DFT results

r2SCAN gives tetragonal RuRhSn₄ (space group I4/mcm, #140) a Ru 4d electron count per atom (filled states) of 7.6, a normalized first moment of the occupied Ru 4d projected density of states about EF of -2.27 eV, a Rh 4d electron count per atom (filled states) of 8.5, a normalized first moment of the occupied Rh 4d projected density of states about EF of -2.47 eV, a Sn 5s electron count per atom (filled states) of 1.4 and a normalized first moment of the occupied Sn 5s projected density of states about EF of -7.49 eV. r2SCAN gives monoclinic RaSeO₃ (space group P2₁/m, #11) a Se 4p electron count per atom (filled states) of 2.2, a mean energy of the filled selenium 4p states measured from the valence band edge of -4.62 eV, an O 2p electron count per atom (filled states) of 5.0 and a mean energy of the filled oxygen 2p states measured from the valence band edge of -2.26 eV. r2SCAN gives trigonal HgAlIO₆ (space group P3̄1c, #163) a Hg 5d electron count per atom (filled states) of 9.9, a mean energy of the filled mercury 5d states measured from the valence band edge of -4.29 eV, an Al 3p electron count per atom (filled states) of 0.7, a mean energy of the filled aluminum 3p states measured from the valence band edge of -4.34 eV, an I 5p electron count per atom (filled states) of 1.5 and a mean energy of the filled iodine 5p states measured from the valence band edge of -6.40 eV. r2SCAN gives orthorhombic Pt₂TiGa (space group Pmmn, #59) a Pt 5d electron count per atom (filled states) of 8.9, a normalized first moment of the occupied Pt 5d projected density of states about EF of -4.16 eV, a Ti 3d electron count per atom (filled states) of 2.8, a normalized first moment of the occupied Ti 3d projected density of states about EF of -2.76 eV, a Ga 4s electron count per atom (filled states) of 1.2 and a normalized first moment of the occupied Ga 4s projected density of states about EF of -7.70 eV. r2SCAN predicts that Zr6MoIn (space group R-3) has a Zr 4d electron count per atom (filled states) of 3.1, a normalized first moment of the occupied Zr 4d projected density of states about EF of -1.50 eV, a Mo 4d electron count per atom (filled states) of 5.4, a normalized first moment of the occupied Mo 4d projected density of states about EF of -1.56 eV, an In 5s electron count per atom (filled states) of 1.1 and a normalized first moment of the occupied In 5s projected density of states about EF of -6.24 eV. r2SCAN predicts that tetragonal La₅Cu₂Ge (space group I4/mcm, #140) has a Ge 4s electron count per atom (filled states) of 1.4, a normalized first moment of the occupied Ge 4s projected density of states about EF of -7.94 eV, a Ge 4p electron count per atom (filled states) of 3.0 and a normalized first moment of the occupied Ge 4p projected density of states about EF of -1.79 eV. r2SCAN gives K4CdV5O15Cl (space group P4) a K 3p electron count per atom (filled states) of 6.0, a mean energy of the filled potassium 3p states measured from the valence band edge of -11.11 eV, a Cd 4d electron count per atom (filled states) of 10, a mean energy of the filled cadmium 4d states measured from the valence band edge of -5.85 eV, a V 3d electron count per atom (filled states) of 2.9 and a mean energy of the filled vanadium 3d states measured from the valence band edge of -3.07 eV. r2SCAN+rVV10 gives trigonal RbLi₂ScSb₂ (space group P3̄m1, #164) a Rb 4p electron count per atom (filled states) of 6.0, a mean energy of the filled rubidium 4p states measured from the valence band edge of -12.11 eV, a Sc 3d electron count per atom (filled states) of 1.7, a mean energy of the filled scandium 3d states measured from the valence band edge of -2.01 eV, a Sb 5s electron count per atom (filled states) of 1.6 and a mean energy of the filled antimony 5s states measured from the valence band edge of -8.98 eV. r2SCAN gives tetragonal LaYMn₄Si₄ (space group P4/mmm, #123) a La 5d electron count per atom (filled states) of 2.4, a normalized first moment of the occupied La 5d projected density of states about EF of -2.84 eV, a La 4f electron count per atom (filled states) of 0.2, a normalized first moment of the occupied La 4f projected density of states about EF of -1.84 eV, an Y 4d electron count per atom (filled states) of 2.2 and a normalized first moment of the occupied Y 4d projected density of states about EF of -2.90 eV. r2SCAN gives cubic cobalt sulfarsenide (space group P2₁3, #198) a S 3p electron count per atom (filled states) of 4.4 and a mean energy of the filled sulfur 3p states measured from the valence band edge of -4.19 eV. r2SCAN+rVV10 gives rocksalt gadolinium bismuthide a Gd 5d electron count per atom (filled states) of 2.0, a Gd 4f electron count per atom (filled states) of 7.1, a normalized first moment of the occupied Gd 4f projected density of states about EF of -5.86 eV, a Bi 6s electron count per atom (filled states) of 1.6, a normalized first moment of the occupied Bi 6s projected density of states about EF of -10.69 eV and a Bi 6p electron count per atom (filled states) of 3.8. r2SCAN predicts that Ti3PdZn6 (space group P21/m) has a Ti 3d electron count per atom (filled states) of 3.3, a normalized first moment of the occupied Ti 3d projected density of states about EF of -1.48 eV, a Pd 4d electron count per atom (filled states) of 9.5, a normalized first moment of the occupied Pd 4d projected density of states about EF of -3.28 eV, a Zn 3d electron count per atom (filled states) of 9.9 and a normalized first moment of the occupied Zn 3d projected density of states about EF of -7.45 eV.